Simulation summary

## cobalt indium germanide Co₃In₂Ge (space group Cmmm, #65)
PET-OMat-S (machine-learned potential) results
V/N: 14.4 Å³ per atom

## MgBeGe₂As₄ (space group I4̄, #82)
PBEsol results
V/N: 22.0 Å³ per atom

## Ca₄SiP (space group P4/mmm, #123)
r2SCAN results
V/N: 28.4 Å³ per atom

## ScCuSi₂As₄ (space group I4̄, #82)
r2SCAN results
V/N: 22.3 Å³ per atom

## Li2EuGeSe2S2 (space group C2)
r2SCAN results
V/N: 22.2 Å³ per atom

## Hf3TaSb (space group C2/m)
r2SCAN results
V/N: 20.9 Å³ per atom

## Ta-Zn-Rh-Al compound TaZnRhAl (space group F4̄3m, #216)
PBEsol results
V/N: 14.8 Å³ per atom

## Mg₂Zr₂(TeO₆)(BO₃)₂ (space group R3, #146)
r2SCAN results
V/N: 10.7 Å³ per atom